DFT results

r2SCAN+rVV10 predicts that the (001) surface of Cu2SO4 (space group Fddd) (ending in CuO2 over S) has an average surface stress (fxx + fyy)/2 (positive in tension) of 0.8 N/m.
a hydrogen-like model (on r2SCAN+rVV10's band mass) gives interstitial Li in Zn3TeSe2 (space group Cc) (remark: a hydrogen-like estimate) a donor level below the CBM of 0.02 eV and a distance of the deepest charge transition level from the closer band edge of 0.02 eV.
r²SCAN gives triclinic K2Mg(SO4)2·2H2O (space group P-1, No. 2) a shortest H–O distance of 0.98 Å, a shortest S–O distance of 1.45 Å, a shortest Mg–O distance of 2.03 Å and a shortest K–O distance of 2.74 Å.
r²SCAN gives hexagonal MnS8V4 (space group P6_3/mmc, No. 194) a shear modulus G of 45.9 GPa, a Young modulus of 110 GPa, a ν of 0.19, a ρ of 3.84 g/cm^3, a bulk modulus (K) of 54.2 GPa and a universal anisotropy of 0.96.